CoSbS in Pbca, N on S's site | r²SCAN with HSE06 band edges | (0/−1) thermodynamic transition level above the valence band edge 0.45 eV | (0/−1) thermodynamic transition level below the conduction band edge 0.54 eV